DFT results

With SevenNet-l3i5 (machine-learned potential), we obtain for Cu3Sn4 (C2/m) a G_Hill of 17.08 GPa, a Young's modulus E in the Hill approximation of 47.28 GPa, a ν_VRH of 0.384, a longitudinal wave velocity of the polycrystalline aggregate of 3.460 km s⁻¹, a transverse wave speed cT in a polycrystalline solid of 1.502 km s⁻¹ and a Debye temperature from elastic constants of 183.5 K.
Calculations on BaCuBSe3 (C2/m, no. 12) with MACE-MPA-0 (machine-learned potential) yield a G_Hill of 9.16 GPa, a Young's modulus E in the Hill approximation of 24.33 GPa, a ν_VRH of 0.329, a longitudinal wave velocity of the polycrystalline aggregate of 2.750 km s⁻¹, a transverse wave speed cT in a polycrystalline solid of 1.389 km s⁻¹ and a Debye temperature from elastic constants of 156.2 K.
Calculations on LaY3Pd4O10 (Pm, no. 6) with GGA-PBEsol yield a G_Hill of 52.27 GPa, a Young's modulus E in the Hill approximation of 140.8 GPa, a maximum zone-centre vibrational frequency of the computational cell of 605.2 cm-1, a formation energy referenced to the P42/m phases of La2Pd2O5 and Y2Pd2O5 of 5.197 meV per atom, a ν_VRH of 0.347 and a longitudinal wave velocity of the polycrystalline aggregate of 5.543 km s⁻¹.
With PET-OMat-S (machine-learned potential), we obtain for CaSc2Ir3 (P4/mmm) a G_Hill of 52.19 GPa, a Young's modulus E in the Hill approximation of 137.2 GPa, a C11 of 185.5 GPa, a C12 of 95.30 GPa, a C13 of 94.81 GPa and a C33 of 167.3 GPa.
With PET-OMat-S (machine-learned potential), we obtain for RuCo2GeSi2 (P4mm) a G_Hill of 46.41 GPa, a Young's modulus E in the Hill approximation of 128.0 GPa, a C11 of 270.9 GPa, a C12 of 148.1 GPa, a C13 of 152.0 GPa and a C33 of 180.5 GPa.
Calculations on LiBaAs (P63/mmc, no. 194) with PET-OMat-S (machine-learned potential) yield a G_Hill of 26.44 GPa, a Young's modulus E in the Hill approximation of 63.60 GPa, a C11 of 74.98 GPa, a C12 of 16.61 GPa, a C13 of 21.46 GPa and a C33 of 54.12 GPa.
Calculations on AgGaSeS (Pmm2, no. 25) ((3+3) SL) with SevenNet-0+D3(BJ) (machine-learned potential) yield a G_Hill of 13.84 GPa, a Young's modulus E in the Hill approximation of 38.54 GPa, a ν_VRH of 0.392, a longitudinal wave velocity of the polycrystalline aggregate of 3.853 km s⁻¹, a transverse wave speed cT in a polycrystalline solid of 1.622 km s⁻¹ and a Debye temperature from elastic constants of 192.7 K.
Calculations on Cu6GaGe (P-6m2) with SevenNet-0 (machine-learned potential) yield a G_Hill of 17.06 GPa, a Young's modulus E in the Hill approximation of 48.73 GPa, a C11 of 134.5 GPa, a C12 of 95.80 GPa, a C13 of 100.8 GPa and a C33 of 161.1 GPa.
With GGA-PBEsol, we obtain for Al2CuAgO4 (P-6m2, no. 187) a G_Hill of 70.81 GPa, a Young's modulus E in the Hill approximation of 187.4 GPa, a C11 of 302.9 GPa, a C12 of 82.04 GPa and a C13 of 82.94 GPa.
With PET-OMat-S (machine-learned potential), we obtain for La2PtCuGe2 (P-6m2, no. 187) a G_Hill of 26.14 GPa, a Young's modulus E in the Hill approximation of 70.60 GPa, a C11 of 135.9 GPa, a C12 of 80.33 GPa, a C13 of 60.39 GPa and a C33 of 78.51 GPa.
Calculations on Nb2RuCu (P4/mmm, no. 123) with PET-OMat-S (machine-learned potential) yield a G_Hill of 62.36 GPa, a Young's modulus E in the Hill approximation of 168.9 GPa, a C11 of 225.9 GPa, a C12 of 180.8 GPa, a C13 of 163.9 GPa and a C33 of 267.3 GPa.
With EAM (force field), we obtain for Ta5Mo (P-3m1, no. 164) a G_Hill of 75.11 GPa, a Young's modulus E in the Hill approximation of 200.6 GPa, a C11 of 312.4 GPa, a C12 of 154.6 GPa, a C13 of 142.2 GPa and a C33 of 321.6 GPa.
With PET-MAD-S 1.6 (machine-learned potential), we obtain for InYGa (P-62m, no. 189) a G_Hill of 27.82 GPa, a Young's modulus E in the Hill approximation of 72.41 GPa, a C11 of 97.35 GPa, a C12 of 40.63 GPa, a C13 of 47.17 GPa and a C33 of 82.69 GPa.
Calculations on LaZnGa (Ima2) with PET-OMat-S (machine-learned potential) yield a G_Hill of 35.06 GPa, a Young's modulus E in the Hill approximation of 85.73 GPa, a total-energy difference E − E_Imm2 of 8.24 meV per atom, a ν_VRH of 0.223, a longitudinal wave velocity of the polycrystalline aggregate of 3.853 km s⁻¹ and a transverse wave speed cT in a polycrystalline solid of 2.301 km s⁻¹.
With GGA-PBEsol, we obtain for ordered Sn0.5Si0.25Ge0.25 (Imm2, no. 44) a G_Hill of 33.44 GPa, a Young's modulus E in the Hill approximation of 83.73 GPa, a maximum zone-centre vibrational frequency of the computational cell of 356.4 cm-1, a formation energy referenced to the P-6m2 phases of SnGe and SnSi of 3.299 meV per atom, a ν_VRH of 0.252 and an empirically estimated Vickers hardness of 5.049 GPa.
With GGA-PBEsol, we obtain for WCuAl (Imma) a G_Hill of 132.4 GPa, a Young's modulus E in the Hill approximation of 330.3 GPa, a ν_VRH of 0.247, a longitudinal wave velocity of the polycrystalline aggregate of 5.861 km s⁻¹, a transverse wave speed cT in a polycrystalline solid of 3.395 km s⁻¹ and a Debye temperature from elastic constants of 474.4 K.
With MACE-MPA-0 (machine-learned potential), we obtain for Nb3VCN2 (Immm, no. 71) a G_Hill of 117.2 GPa, a Young's modulus E in the Hill approximation of 307.0 GPa, a ν_VRH of 0.310, a longitudinal wave velocity of the polycrystalline aggregate of 7.520 km s⁻¹, a transverse wave speed cT in a polycrystalline solid of 3.949 km s⁻¹ and a Debye temperature from elastic constants of 579.7 K.
With rev-vdW-DF2, we obtain for Te2As2Se (R-3m) a G_Hill of 24.54 GPa, a Young's modulus E in the Hill approximation of 60.65 GPa, a C11 of 99.44 GPa, a C12 of 22.33 GPa and a C13 of 23.15 GPa.
With GGA-PBEsol, we obtain for HfSn2PtS8 (C2/m, no. 12) a G_Hill of 26.63 GPa, a Young's modulus E in the Hill approximation of 65.65 GPa, a ν_VRH of 0.233, a longitudinal wave velocity of the polycrystalline aggregate of 3.757 km s⁻¹ and a transverse wave speed cT in a polycrystalline solid of 2.217 km s⁻¹.
Calculations on Nb3V5 (Cmmm, no. 65) with PET-OMat-S (machine-learned potential) yield a G_Hill of 34.78 GPa, a Young's modulus E in the Hill approximation of 97.68 GPa, a ν_VRH of 0.404, a longitudinal wave velocity of the polycrystalline aggregate of 5.476 km s⁻¹, a transverse wave speed cT in a polycrystalline solid of 2.197 km s⁻¹ and a Debye temperature from elastic constants of 298.0 K.
With PET-OMat-S (machine-learned potential), we obtain for Pt2PdNi3 (P3m1, no. 156) a G_Hill of 76.64 GPa, a Young's modulus E in the Hill approximation of 204.3 GPa, a C11 of 332.3 GPa, a C12 of 156.2 GPa, a C13 of 132.8 GPa and a C33 of 326.5 GPa.
With PET-OMat-S (machine-learned potential), we obtain for CdHgZn2S4 (P1) a G_Hill of 23.66 GPa, a Young's modulus E in the Hill approximation of 62.58 GPa, a maximum zone-centre vibrational frequency of the computational cell of 305.4 cm-1, a relative energy vs. I-4 ordering of 12.29 meV per atom, a ν_VRH of 0.322 and a longitudinal wave velocity of the polycrystalline aggregate of 4.197 km s⁻¹.
With GGA-PBEsol, we obtain for Zr3N (P6322, no. 182) (lattice parameters set to Zr3O values) a G_Hill of 64.98 GPa, a Young's modulus E in the Hill approximation of 170.7 GPa, a C11 of 238.2 GPa, a C12 of 120.8 GPa, a C13 of 100.4 GPa and a C33 of 254.0 GPa.
Calculations on SrGeSO6 (P312, no. 149) with GGA-PBEsol yield a G_Hill of 65.11 GPa, a Young's modulus E in the Hill approximation of 167.1 GPa, a C11 of 293.4 GPa, a C12 of 117.3 GPa and a C13 of 58.39 GPa.
Calculations on NaCa4B3N6 (Im-3m, no. 229) with PET-OMat-S (machine-learned potential) yield a G_Hill of 47.68 GPa, a Young's modulus E in the Hill approximation of 119.1 GPa, a C11 of 189.0 GPa, a C12 of 23.83 GPa, a C44 of 32.45 GPa and a ν_VRH of 0.248.
With MACE-MPA-0 (machine-learned potential), we obtain for BaMgAu2Ga2 (P-3m1, no. 164) a G_Hill of 23.75 GPa, a Young's modulus E in the Hill approximation of 62.10 GPa, a C11 of 103.5 GPa, a C12 of 51.65 GPa, a C13 of 29.75 GPa and a C33 of 70.69 GPa.
Calculations on ZrNiP (P-6m2, no. 187) with PET-OMat-S (machine-learned potential) yield a G_Hill of 97.35 GPa, a Young's modulus E in the Hill approximation of 246.7 GPa, a C11 of 329.7 GPa, a C12 of 151.2 GPa, a C13 of 105.4 GPa and a C33 of 240.7 GPa.
Calculations on BeSiAs2 (Pna21) with SevenNet-0 (machine-learned potential) yield a G_Hill of 23.08 GPa, a Young's modulus E in the Hill approximation of 62.21 GPa, a ν_VRH of 0.348, a longitudinal wave velocity of the polycrystalline aggregate of 4.965 km s⁻¹, a transverse wave speed cT in a polycrystalline solid of 2.398 km s⁻¹ and a Debye temperature from elastic constants of 299.0 K.
Calculations on V3W5 (Im-3m) with MACE-MPA-0 (machine-learned potential) yield a G_Hill of 97.19 GPa, a Young's modulus E in the Hill approximation of 264.3 GPa, a C11 of 493.8 GPa, a C12 of 223.6 GPa, a C44 of 77.78 GPa and a ν_VRH of 0.360.
Calculations on ZrVFe2Ir2Ga2 (P-4m2, no. 115) with MACE-MPA-0 (machine-learned potential) yield a G_Hill of 56.90 GPa, a Young's modulus E in the Hill approximation of 154.3 GPa, a C11 of 272.6 GPa, a C12 of 110.4 GPa, a C13 of 165.9 GPa and a C33 of 184.8 GPa.
Calculations on Pb7SnS8 (Fm-3m, no. 225) with r²SCAN yield a G_Hill of 32.46 GPa, a Young's modulus E in the Hill approximation of 82.04 GPa, a C11 of 139.1 GPa, a C12 of 17.24 GPa and a C44 of 20.71 GPa.
Calculations on ordered Ba0.75Ca0.25S (P4/mmm, no. 123) (lattice parameters set to Ba3CaSe4 values) with GGA-PBEsol yield a G_Hill of 21.91 GPa, a Young's modulus E in the Hill approximation of 52.36 GPa, a C11 of 57.94 GPa, a C12 of 16.72 GPa and a C13 of 12.55 GPa.